formula & space group & system & functional & DFT-r2SCAN adsorption energy of atomic fluorine [eV] \\
\hline
Zr$_{2}$CdC & P6$_{3}$/mmc & (0001)-oriented surface & r2SCAN & -3.33 \\